| Crystal | Symmetry | System | Method | Remark | Result | experimental value |
|---|---|---|---|---|---|---|
| ordered Mg0.5Zn0.5Se | P-4m2, no. 115 | hydrogen at an interstitial site | hybrid DFT (HSE06) | - | transition level above valence band (+1/-1) 1.88 eV; transition level below conduction band (+1/-1) 1.06 eV | - |
| Ba2AcIrO6 | C2/m | - | hybrid DFT (HSE06) | - | theoretical band gap 1.38 eV | - |
| InSe/W0.75Mo0.25Te2 bilayer | - | - | r²SCAN+rVV10 with HSE06 band edges | this method failed a lab check: barrier for holes | hole barrier from the lower sheet into the upper 1.582 eV | - |
| Bi2Ge3Te6 | R-3m | - | r²SCAN+rVV10 | has imaginary modes; without LO-TO splitting | highest zone-center phonon frequency 160 cm-1 | - |
| CaPuCl6 | R-3, no. 148 | - | r²SCAN+U | - | electrons per atom (filled shells, Pu 6d) 2.2; electrons per atom (filled shells, Pu 5f) 4.8; band centre from the valence band top (filled shells, Pu 5f) -1.62 eV; electrons per atom (filled shells, Cl 3p) 5.4; band centre from the valence band top (filled shells, Cl 3p) -1.39 eV | - |
| Mo5Ge3(100) slab | I4/mcm, no. 140 | outermost layer Mo, subsurface Ge | DFT (r2SCAN) | - | work function 4.05 eV | - |
| alpha-GeTe | R3m, no. 160 | - | rVV10 | - | formation energy -0.12 eV/atom | formation enthalpy = -33.5 kJ/mol, or -0.174 eV/atom |
| Zr2CuGe2 | C2/m | - | DFT (r2SCAN) | - | states at the Fermi level 0.44 per eV per atom | - |